Q: What does r²SCAN+U, with HSE06's ε∞ give for FeV2O6 [C2/c]?
A: The highest zone-centre vibrational frequency including the LO shift is 1011 cm^-1 and the Δn(0) is 0.589.

Q: What does r²SCAN give for IrPTe [P2₁3]?
A: The ΔEf is -0.58 eV per atom.

Q: What does r²SCAN+rVV10 give for C₇H₁₃IO₅ [C2]?
A: The C 2p orbital occupancy per atom is 2.7, the C 2p-band center vs. VBM (occupied states) is -5.16 eV, the H 1s orbital occupancy per atom is 0.6, the H 1s-band center vs. VBM (occupied states) is -5.74 eV, the O 2p orbital occupancy per atom is 4.7 and the O 2p-band center vs. VBM (occupied states) is -3.95 eV.

Q: What does r²SCAN+U shifted to the HSE06 gap give for cobalt(III) phosphate (CoPO₄) [P2₁]?
A: The direct absorption onset at α = 1 μm⁻¹ is 3.03 eV, the theoretical onset energy in excess of the band gap Eg is 0.03 eV, the direct absorption onset at α = 10 μm⁻¹ is 3.08 eV, the 589 nm absorption coefficient due to k-conserving transitions is 0.00 per μm and the ideal solar conversion efficiency of a 0.5 micron thick PV cell without phonon-assisted absorption is 4.2 %.

Task: estimate the r²SCAN result for Y₁₁Ru₄In₉ [Cmmm].
Answer: Y 4d orbital occupancy per atom 2.0, Y 4d-band center vs. EF (occupied states) -2.06 eV, Ru 4d orbital occupancy per atom 7.5, Ru 4d-band center vs. EF (occupied states) -1.95 eV, In 5s orbital occupancy per atom 1.1 and In 5s-band center vs. EF (occupied states) -5.93 eV

Q: What does r²SCAN give for CoAl3 [Cmcm] (remark: metallic, and in good metals electrons carry most of the heat)?
A: The Wiedemann–Franz electronic thermal conductivity at room temperature is 50 W/m-K, the bulk-to-shear modulus ratio is 1.48, the compressional wave velocity is 7.52 km/s, the transverse acoustic velocity is 4.48 km/s, the mean sound velocity vm is 4.96 km/s, the θ_Debye is 618 K and the minimum lattice thermal conductivity κ_min is 1.6 W/m-K.

Task: estimate the r²SCAN result for the (11-21) surface of CaAg2Al3 [P6/mmm].
Answer: surface energy per unit area 1.08 J m-2

Q: What does r²SCAN + spin-orbit coupling give for Li₂BaCd₂Ge₂ [R3̄m] (remark: The undoped crystal's own electrons and holes change the coefficient by 10 μV/K or more up to 10²¹ per cm³ at 300 K, up to 10²¹ at 600 K and up to 10²¹ at 900 K, and the second set's often at heavier doping and lower temperature too. Those values, of which some even have their sign reversed, hang on the overlap, and on giving electrons and holes the same relaxation time. r2SCAN can close a real gap. HSE06 gives these bands no gap)?
A: The S (undoped, τ ∝ 1/DOS, 300 K) is -22 μV/K, the S (undoped, τ ∝ 1/DOS, 600 K) is -24 μV/K and the S (undoped, τ ∝ 1/DOS, 900 K) is -21 μV/K.